DFT results

According to r2SCAN, Zr5SeS3 (Cm) has a unit cell volume (18 atoms) of 376.7 Å³ and a volume per atom of 20.93 Å³. At the r2SCAN level, Ca2SF2 (P-3m1) shows a unit cell volume of 86.30 Å³ and a number of atoms in the cell of 5. At the r2SCAN level, FeHfN2 (P3m1) shows a cell volume V of 47.48 Å³ and a number of atoms in the cell of 4. At the rev-vdW-DF2 level, NbMoS4 (P-6m2) shows a cell volume V of 111.1 Å³, a number of formula units Z of 1 and a volume per atom of 18.51 Å³. According to r2SCAN+U, LiCeIn2Br6 (P2_1/c) has a unit cell volume (Z = 2) of 653.0 Å³. According to r2SCAN, Na2SrTa2O7 (I4/mmm) has a cell volume (24 atoms) of 314.9 Å³. According to r2SCAN, Y3Ru3Ga (Cmcm) has a unit cell volume of 577.9 Å³, a number of formula units Z of 4 and a volume per atom of 20.64 Å³. At the HSE06 level, perovskite yttrium chromite shows a conventional cell volume of 217.2 Å³ and a number of atoms in the cell of 20. At the HSE06 level, Cu2SiSe3 (Cmc2_1) shows a cell volume V of 505.8 Å³ and a number of formula units Z of 4. According to r2SCAN, Os4Ga2Al2Ge3 (P-4c2) has a volume of the conventional unit cell of 649.9 Å³ and a number of atoms in the cell of 44. According to r2SCAN+rVV10, Ge3Te (P4/mmm) has a volume of the conventional unit cell of 89.86 Å³ and a number of formula units Z of 1. At the rigid-ion Morse (force field) level, two-layer pseudowollastonite (calcium metasilicate) shows a cell volume of 807.2 Å³ and a number of atoms in the cell of 60. At the MACE-MPA-0+D3(BJ) (machine-learned potential) level, BaCaZnBi2 (Cmc21) shows a unit cell volume of 640.2 Å³ and a number of atoms in the cell of 20. According to GFN1-xTB (tight binding), Pb4MgTeSe4 (I4/m) has a unit cell volume of 506.7 Å³ and a number of formula units Z of 2. According to HSE06, bismuth metasilicate (Bi2SiO5) (Cmc2_1) has a unit cell volume (Z = 4) of 451.0 Å³. According to PET-MAD-S 1.6 (machine-learned potential), Pb4SeS3 (Pm-3m) has a unit cell volume of 219.7 Å³ and a number of formula units Z of 1. According to PET-OMat-S+D3(BJ) (machine-learned potential), MgCd2ZnS4 (P3m1) has a volume of the conventional unit cell of 183.8 Å³ and a number of formula units Z of 1. According to PBEsol, hcp copper has a volume of the unit cell (2 atoms) of 22.57 Å³. At the HISS level, AlB2AsPSb (Cm) shows a unit cell volume of 411.8 Å³ and a number of atoms in the cell of 24. According to r2SCAN, Ba3TcO6 (C2/m) has a volume of the conventional unit cell (20 atoms) of 335.8 Å³. At the PBEsol level, CrPt2Cd (P4/mmm) shows a volume of the unit cell (Z = 1) of 60.29 Å³. At the rev-vdW-DF2 level, YSbSe (P4/nmm) shows a unit cell volume (Z = 2) of 151.1 Å³ and a volume per atom of 25.19 Å³. According to GAM, CaSbN (P2_1/m) has a volume of the unit cell of 131.8 Å³ and a number of atoms in the cell of 6. According to r2SCAN, CsTa(AsO4)2 (C2/m) has a cell volume V (Z = 2) of 431.0 Å³.